DFT results

Formula, Space group, Method, Result
RhPdCd2, Fm-3m, DFT-r2SCAN, volume of the conventional unit cell 264.3 Å³; number of formula units Z 4
rubidium potassium palladium bromide (RbKPdBr4), Pmmm, rSCAN, volume of the conventional unit cell (Z = 1) 250.2 Å³
Ba2O6SbTl, I4/m, DFT-PBEsol, volume of the conventional unit cell (Z = 2) 296.3 Å³
yttrium lithium fluoride, I41/a, DFT-PBE, volume of the conventional unit cell (24 atoms) 296.2 Å³
intermetallic MnIr3Sn2, C2/m, DFT-r2SCAN, volume of the conventional unit cell 195.6 Å³; number of formula units Z 2
MgRhCuSn, F-43m, rev-vdW-DF2, volume of the conventional unit cell (Z = 4) 254.0 Å³; volume per atom 15.88 Å³
intermetallic Lu3NiGa2Al3, P-62m, DFT-PBEsol, volume of the conventional unit cell (9 atoms) 161.7 Å³
gallium aluminum sulfide (Ga7AlS8), P3m1, HSE06+D3(BJ), volume of the conventional unit cell 333.3 Å³; number of formula units Z 1
As3Se5Y8, R-3m, DFT-r2SCAN, volume of the conventional unit cell (hexagonal axes) 1165 Å³; number of formula units Z 3
intermetallic Pd4Ag, R-3m, EAM (force field), "volume of the conventional unit cell (hexagonal axes, Z = 3) 226.9 Å³"
thallium rhodium zirconium sulfide (TlRhZrS4), C2/c, r2SCAN+rVV10, volume of the conventional unit cell 604.5 Å³; number of atoms in the cell 28
Bi3SbTe4S2, Pm, MACE-MPA-0+D3(BJ) (machine-learned potential), volume of the conventional unit cell (Z = 1) 305.5 Å³; volume per atom 30.55 Å³
intermetallic Ta5Ga6, Cmmm, N12, volume of the conventional unit cell (Z = 2) 350.7 Å³
zinc cadmium sulfide (Zn3CdS4), Pm, DFT-HSE06, volume of the conventional unit cell (16 atoms) 339.9 Å³
barium strontium tin oxide (BaSrSnO4), Cmcm, SevenNet-0 (machine-learned potential), volume of the conventional unit cell 455.5 Å³; number of formula units Z 4
half-Heusler ScNiSb, F-43m, DFT-r2SCAN, volume of the conventional unit cell 225.3 Å³; number of atoms in the cell 12
Ge3SeTe2, Pmmn, DFT-r2SCAN, volume of the conventional unit cell 309.9 Å³; number of formula units Z 2
wurtzite gallium nitride, -, DFT-PBE, volume of the conventional unit cell 47.54 Å³; number of formula units Z 2
yttrium(III) sulfide, Immm, DFT-r2SCAN, volume of the conventional unit cell (10 atoms) 262.9 Å³
Ca2CuAuN, P4/mmm, BLYP, volume of the conventional unit cell 98.21 Å³; number of atoms in the cell 5
gamma-indium monoselenide, R3m, r2SCAN+D4, "volume of the conventional unit cell (hexagonal axes, 12 atoms) 358.1 Å³; volume per atom 29.84 Å³"
cesium silver vanadium sulfide (Cs2AgVS4), Fddd, DFT-r2SCAN, volume of the conventional unit cell (64 atoms) 2025 Å³
yttrium nitride (Y3N), P-3m1, DFT-r2SCAN, volume of the conventional unit cell (Z = 1) 96.08 Å³; volume per atom 24.02 Å³
Be2STe3Zn2, Cm, DFT-PBEsol, volume of the conventional unit cell 361.2 Å³; number of atoms in the cell 16; volume per atom 22.58 Å³
TiNb3C4, Cmmm, DFT-r2SCAN, volume of the conventional unit cell (16 atoms) 175.8 Å³
tetragonal molybdenum digermanide, -, DFT (LDA), volume of the conventional unit cell 88.23 Å³; number of atoms in the cell 6; volume per atom 14.71 Å³
bismuth gallium oxide (Bi3GaO), Pm-3m, DFT (LDA), volume of the conventional unit cell (Z = 1) 116.4 Å³
gallium palladium telluride (GaPd6Te), P4/mmm, DFT-PBEsol, volume of the conventional unit cell 122.2 Å³; number of formula units Z 1; volume per atom 15.27 Å³
indium gallium nitride (InGaN2), I-42d, r2SCAN+rVV10, volume of the conventional unit cell (16 atoms) 211.5 Å³
Al3As2Ga3Sb4, P3m1, PET-OMAD-S (machine-learned potential), volume of the conventional unit cell 322.6 Å³; number of formula units Z 1; volume per atom 26.88 Å³
BeZn3S3Se, P3m1, DFT (LDA), volume of the conventional unit cell (8 atoms) 144.1 Å³
AlAsGaSb, P3m1, mBEEF, volume of the conventional unit cell 103.4 Å³; number of atoms in the cell 4